First-principles data

1. triclinic C4H5ON2Br (P-1): r2SCAN + SOC valence spin splitting 0.00 meV, valence spin splitting coefficient α 0.00 eV Å, conduction spin splitting 0.00 meV, conduction spin splitting coefficient α 0.00 eV Å
2. Cs3Al2H9 (P63/mmc): r2SCAN + SOC valence spin splitting 0.00 meV, valence spin splitting coefficient α 0.00 eV Å, conduction spin splitting 0.00 meV, conduction spin splitting coefficient α 0.00 eV Å
3. monoclinic C11H13F3O7 (P21): r2SCAN + SOC valence spin splitting 0.00 meV, conduction spin splitting 0.00 meV
4. orthorhombic CsKSe (Pnma): r2SCAN + SOC valence spin splitting 0.00 meV, valence spin splitting coefficient α 0.00 eV Å, conduction spin splitting 0.00 meV, conduction spin splitting coefficient α 0.00 eV Å
5. RaGa2O4 (P6322): r2SCAN + SOC valence spin splitting 5 meV, valence spin splitting coefficient α 0.09 eV Å, conduction spin splitting 0.00 meV
6. LiLuTeS (P3m1): r2SCAN + SOC valence spin splitting 0.00 meV, conduction spin splitting 25 meV
7. monoclinic Cs2H5N (Cm): r2SCAN + SOC valence spin splitting 0.00 meV, valence spin splitting coefficient α 0.05 eV Å, conduction spin splitting 11 meV
8. rhombohedral H6K2O6Po (R-3): r2SCAN + SOC valence spin splitting 0.00 meV, valence spin splitting coefficient α 0.00 eV Å, conduction spin splitting 0.00 meV, conduction spin splitting coefficient α 0.00 eV Å
9. monoclinic C2H5N3S2 (P21): r2SCAN + SOC valence spin splitting 0.00 meV, conduction spin splitting 1 meV
10. monoclinic HfK2Li2S4 (C2/m): r2SCAN + SOC valence spin splitting 0.00 meV, valence spin splitting coefficient α 0.00 eV Å, conduction spin splitting 0.00 meV, conduction spin splitting coefficient α 0.00 eV Å
11. rhombohedral Cl6InLi2Rb (R-3): r2SCAN + SOC valence spin splitting 0.00 meV, valence spin splitting coefficient α 0.00 eV Å, conduction spin splitting 0.00 meV, conduction spin splitting coefficient α 0.00 eV Å
12. tetragonal Cu2O2Sr (I41/amd): r2SCAN + SOC valence spin splitting 0.00 meV, valence spin splitting coefficient α 0.00 eV Å, conduction spin splitting 0.00 meV, conduction spin splitting coefficient α 0.00 eV Å